DFT results

monoclinic KHAs₂O₆ (P2₁/c) was studied in r²SCAN, where its hole effective mass mh* at 9° from [100] equals 24 m_0.